[r2SCAN+rVV10] LaAuSnS in R-3m: bulk modulus = 68 GPa
[r2SCAN] TiNbPtAl3 in Amm2: lowest optical phonon at the zone centre (negative if imaginary) = 119.4 cm⁻¹
[r2SCAN] Sr3(BO3)As in P63/mmc, (10-11) surface plane, top layer half a plane of As, then Sr: filled surface states above valence top = 0.62 eV, empty surface states below conduction bottom = 1.24 eV, tensile surface stress averaged over directions = 0.2 N/m
[r2SCAN] CuAl2-type FeSn2: magnetic moment = 0.0 μB per atom